Simulation summary

r2SCAN+rVV10 gives monoclinic tantalum diantimonide (10-1) grown on rhombohedral scandium borate (10-14) a smallest cross-interface atomic separation of 2.97 Å and an interface dipole of -0.436 eV.